Simulation summary

CeCuHf2N4 (space group Cmcm), +2.4% biaxial strain in the (001) plane by PBEsol => longest Hf bond length in the first coordination shell 2.330 Å, strain along the (001) plane normal -1.322 %